Simulation summary

We ran r²SCAN+rVV10 on AgSn2Sb3 (No. 9) and found that its density of states at the Fermi level is 0.054 per eV per atom.
When a V2AlC(0001)/PtS(101) stack is calculated with r²SCAN+rVV10, the minimum distance across the interface d_min is 2.21 Å and the interface dipole barrier is -0.343 eV.
We ran HSE06 on Pr on Zn's site in defect chalcopyrite ZnGa2Se4 (I-4) (remark: further charges may be stable; 4f levels left out) and found that its (-1/+1) defect level above the top of the valence band is 2.46 eV and its (-1/+1) defect level below the bottom of the conduction band is 0.06 eV.
We ran HSE06 with spin–orbit coupling on positive charge carriers (holes) in Sr2Ti7O16 (No. 148) and found that its thermopower at 300 K for a doping level of 1e+18 cm⁻³ is 706 μV/K, its thermopower at 300 K for a doping level of 1e+19 cm⁻³ is 508 μV/K, its thermopower at 300 K for a doping level of 1e+20 cm⁻³ is 314 μV/K and its thermopower at 300 K for a doping level of 1e+21 cm⁻³ is 143 μV/K.